With r2SCAN with HSE06 band edges, we obtain for an Alᵢ center in orthorhombic Al₂Mo₃O₁₂ (remark: further charges may be stable) a transition level above valence band (+3/+2) of 1.94 eV, a transition level below conduction band (+3/+2) of 3.35 eV, a transition level above valence band (+2/0) of 3.84 eV and a transition level below conduction band (+2/0) of 1.45 eV. With r²SCAN, we obtain for Au3Ag2In4 in P3m1 (remark: doubtful) a density of states within about 0.2 eV of the Fermi level of 0.333 states/eV per atom. Calculations on Mg₃Cd₂HgSe₆ in No. 156 with GGA-PBEsol yield a hole mass (harmonic mean over directions) of 0.251 m_e, a shear modulus (Hill average) of 14.38 GPa, a Young's modulus (Hill average) of 39.33 GPa, an elastic constant C11 of 70.58 GPa and an elastic constant C12 of 42.89 GPa. With r2SCAN+U, we obtain for PbNi2F6 in P-31m a mean electron effective mass of 6.50 m_e. Calculations on HfRhIrPt in Pmmm with r²SCAN yield a field gradient's asymmetry (Rh) of 0.97. Calculations on RbGaBr₃ in No. 14 with r2SCAN+rVV10 shifted to the HSE06 gap yield a refractive index at long wavelengths of 1.80, an electronic permittivity of 3.23, a refractive index at 589 nm of 1.84, a birefringence at long wavelengths of 0.016, a birefringence at 589 nm of 0.014 and a Abbe number of 24. With r2SCAN+U+rVV10, we obtain for CaPbCrCl₆ in No. 9 a volume of 26.9 Å³/atom. Calculations on La2Pt4ZnAs3 in P-4m2 with r²SCAN yield an absorption of a small sphere in water (400 to 700 nm) of 16 μm²/μm³ and an absorption of a small sphere in water (700 to 1350 nm) of 8.1 μm²/μm³. Calculations on Ba₂ZnRuO₆ in No. 225 with r²SCAN yield a mean Bader basin volume (Ba) of 20.9 Å³, a mean Bader basin volume (Zn) of 8.5 Å³, a mean Bader basin volume (Ru) of 9.2 Å³ and a mean Bader basin volume (O) of 12.0 Å³. With r2SCAN+rVV10, we obtain for C₈H₈CoN₄O₂S₂ in No. 14 an elastic constant (C46) of -2.3 GPa. With r²SCAN, we obtain for K4NpO5 in P-1 a net magnetic moment of 0.00 μB/atom. With r²SCAN, we obtain for a neutral V_Ca center in Ca₃IrO₆ in No. 14 (site 2a at 0 0 0, Ca-rich) a unrelaxed formation energy of 9.02 eV. Calculations on BaZn₂F₆ in No. 12 with r²SCAN yield a distance to the next valence band of 0.10 eV. With r2SCAN+rVV10 with HSE06 band edges, we obtain for a V_Cd center in ordered Cd₀.₅Zn₀.₅Se in No. 122 (remark: further charges may be stable) a unpaired electrons (charge +2) of 0.00, a unpaired electrons (charge -1) of 1 and a unpaired electrons (charge -2) of 0.00. With r2SCAN+D3(BJ)+SOC, we obtain for Nb2HgCl6 in C2/m a formation energy of -1.30 eV/atom. With r2SCAN+D3(BJ), we obtain for TeS₂ in No. 166 (-1% biaxial strain in the (0001) plane) (remark: without LO-TO splitting) a highest zone-center phonon frequency of 306 cm-1. Calculations on RbEr₂Cu₃S₅ in No. 63 with HSE (remark: 4f levels left out) yield a calculated least direct gap of 2.54 eV. With r²SCAN, we obtain for LaMnOSe₂ in No. 12 (at 300 K) (remark: metallic, and in good metals electrons carry most of the heat; the lattice part leaves out scattering by electrons, so may be too high) a lattice thermal conductivity within one 100 nm grain (a) of 2.6 W/(m K), a lattice thermal conductivity within one 100 nm grain (b) of 3.1 W/(m K) and a lattice thermal conductivity within one 100 nm grain (c) of 2.0 W/(m K). Calculations on Li7TaO6 in R3 (-2.4% biaxial strain in the (0001) plane) with r²SCAN yield a lowest optical phonon at the zone centre (negative if imaginary) of 201.4 cm⁻¹, a mean electronic relative permittivity of 3.252, a long-wavelength refractive index (mean over directions) of 1.803 and a birefringence (extraordinary less ordinary index) of 0.061. With r2SCAN+U, we obtain for BiMnO₄ in No. 88 a quadrupole coupling size (Mn) of 35.4 MHz, a highest NQR line (Mn) of 10.6 MHz, a field gradient Vzz (O) of 8.26 ×10²¹ V/m², a field gradient's asymmetry (O) of 0.66, a quadrupole coupling size (O) of 5.11 MHz and a highest NQR line (O) of 1.43 MHz. Calculations on the (010) surface of Au2P3 in C2/m (ending in half a plane of Au over 2 P) with r²SCAN yield a surface energy of 0.85 J/m2. With r2SCAN+rVV10, we obtain for ordered MgSn₀.₅Ge₀.₅P₂ in No. 82 (remark: doubtful: it includes the strain energy of another functional's geometry) an energy of mixing from MgGeP2 and MgSnP2 in the I-42d structure of 4.537 meV/atom. Calculations on Fe₄B₆O₁₃ in No. 9 with r2SCAN+U yield a calculated band gap of 2.25 eV. With r²SCAN, we obtain for Ba₂CrTaS₆ in No. 166 a mean Bader basin volume (Ba) of 26.4 Å³, a mean Bader basin volume (Cr) of 9.4 Å³, a mean Bader basin volume (Ta) of 11.6 Å³ and a mean Bader basin volume (S) of 26.2 Å³. Calculations on FePS in No. 14 (at 600 K) with r²SCAN yield a lattice thermal conductivity within one 100 nm grain (a) of 20 W/(m K), a lattice thermal conductivity within one 100 nm grain (b) of 21 W/(m K) and a lattice thermal conductivity within one 100 nm grain (c) of 21 W/(m K). Calculations on Hf2ZrTi3N6 in C2/m with r²SCAN yield a lowest optical phonon at the zone centre (negative if imaginary) of 78.35 cm⁻¹. Calculations on C₈H₃F₂MnO₅ in No. 14 with r2SCAN+rVV10 yield a calculated least direct gap of 4.16 eV. Calculations on La2FeAl4Ge2 in I4/mmm with r²SCAN yield a mean Bader basin volume (La) of 24.0 Å³, a mean Bader basin volume (Fe) of 29.4 Å³, a mean Bader basin volume (Al) of 11.4 Å³ and a mean Bader basin volume (Ge) of 30.7 Å³. With r2SCAN with spin–orbit coupling, we obtain for holes in LaTiTaO₆ in No. 5 a Seebeck coefficient at 600 K (doping 1e+18 per cm³) of 800 μV/K, a Seebeck coefficient at 600 K (doping 1e+19 per cm³) of 602 μV/K, a Seebeck coefficient at 600 K (doping 1e+20 per cm³) of 405 μV/K and a Seebeck coefficient at 600 K (doping 1e+21 per cm³) of 216 μV/K. With r2SCAN with HSE06 band edges, we obtain for a F_O center in LiHo₃Ge₂O₈F₂ in No. 15 (site 8f at 0.23 0.41 0.67) (remark: 4f levels left out) a transition level above valence band (+1/-1) of 4.33 eV and a transition level below conduction band (+1/-1) of 1.85 eV. With r²SCAN, we obtain for Cu₅RuO₄ in No. 47 a formation energy of -0.42 eV/atom. Calculations on Sr2CaRuO6 in I4/m (-1.6% biaxial strain in the (001) plane) with r²SCAN yield a volume of 13.3 Å³/atom.